With PBEsol, we obtain for MnAg₂AuS₄ (I4̄2m) (-0.5% (001) biaxial strain) a magnetic moment per atom of 0.2 μ_B/atom.
Calculations on LaNp₄O₁₂ (C2/m) with r2SCAN yield a magnetic moment per atom of 0.4 μ_B/atom.
With BEEF-vdW, we obtain for CoAl2 (Fddd) (on the lattice of CoCd2) a magnetic moment per atom of 0.2 μ_B/atom.
With r2SCAN, we obtain for Al₃O₄(OH) (P1) a magnetic moment per atom of 0.0 μ_B/atom.
Calculations on Tl₂PuO₄ (C2/m) with r2SCAN yield a magnetic moment per atom of 0.0 μ_B/atom.
With r2SCAN+rVV10, we obtain for GaSnTaO6 (P42nm) a magnetic moment per atom of 0.0 μ_B/atom.
Calculations on Mn₄Co₂GaSi (P4̄m2) (-1.2% (001) biaxial strain) with MS-PBEl (remark: doubtful) yield a magnetic moment per atom of 0.6 μ_B/atom.
With r2SCANh, we obtain for ordered Cs₀.₅Na₀.₅O (P6₃/mmc) a magnetic moment per atom of 0.0 μ_B/atom.
With r2SCAN, we obtain for Mn₅Fe₂H₁₂ (R3) a magnetic moment per atom of 0.3 μ_B/atom.
With r2SCAN, we obtain for Zr₃Ga₂ (P4/mbm) a magnetic moment per atom of 0.0 μ_B/atom.
With r2SCAN, we obtain for UTi (P6/mmm) a magnetic moment per atom of 0.1 μ_B/atom.
Calculations on YMnFeB₂ (I4̄m2) with r2SCAN yield a magnetic moment per atom of 0.0 μ_B/atom.
Calculations on ordered Ta₀.₅Nb₀.₅Co₅ (C2/m) with r2SCAN yield a magnetic moment per atom of 1.1 μ_B/atom.
With r2SCAN+rVV10, we obtain for CsLiPaS3 (Cmcm) a magnetic moment per atom of 0.0 μ_B/atom.
With r2SCAN, we obtain for UPd₂Al₃ (P6/mmm) a magnetic moment per atom of 0.0 μ_B/atom.
With r2SCAN, we obtain for BaMn₂Sn₂ (I4/mmm) a magnetic moment per atom of 0.0 μ_B/atom.
Calculations on HfV₃O₈ (Immm) with PBEsol yield a magnetic moment per atom of 0.2 μ_B/atom.
With r2SCAN+U, we obtain for Li5Ni2O2F5 (I4/mmm) a magnetic moment per atom of 0.0 μ_B/atom.
With r2SCAN, we obtain for Fe₇Co₅PtNi (P4mm) a magnetic moment per atom of 2.2 μ_B/atom.
With HSE06, we obtain for BeCdSi₂As₄ (I4̄) a magnetic moment per atom of 0.0 μ_B/atom.
Calculations on NaPuCl₆ (P3̄1m) with r2SCAN+rVV10 yield a magnetic moment per atom of 0.0 μ_B/atom.
Calculations on GdRuB₂ (Pnma) with r2SCAN yield a magnetic moment per atom of 1.7 μ_B/atom.
With r2SCAN, we obtain for MoAu4 (C2/m) (on the lattice of CrAu4) a magnetic moment per atom of 0.0 μ_B/atom.
With r2SCAN, we obtain for YSc2Cu (Cmcm) a magnetic moment per atom of 0.0 μ_B/atom.
Calculations on Ti5S8 (C2/m) with r2SCAN yield a magnetic moment per atom of 0.0 μ_B/atom.
Calculations on Sc₂CrRh₅B₂ (P4/mbm) with r2SCAN yield a magnetic moment per atom of 0.0 μ_B/atom.
Calculations on tetragonal TiRh with r2SCAN (remark: the magnetic order is undecided) yield a magnetic moment per atom of 0.0 μ_B/atom.
Calculations on a 2D slab of VS₂ (lattice fixed to that of TaS₂) with PBEsol yield a magnetic moment per atom of 0.3 μ_B/atom.
With r2SCAN+U, we obtain for Li2CoSnO4 (P2/m) a magnetic moment per atom of 0.0 μ_B/atom.
Calculations on CrPt₂Cu (P4/mmm) with r2SCAN yield a magnetic moment per atom of 0.8 μ_B/atom.
Calculations on CsLiTcBr₆ (P312) with r2SCAN+rVV10 yield a magnetic moment per atom of 0.0 μ_B/atom.
With HSE06, we obtain for BiRhTe (P213) a magnetic moment per atom of 0.0 μ_B/atom.